First-principles data

| Compound | Symmetry | Theory | Harmonic lattice specific heat at T = 298 K at the r²SCAN+U level [J/(mol K)] |
|---|---|---|---|
| LiCuO2 | P21/c | r2SCAN+U, harmonic, at constant volume | 75.6 |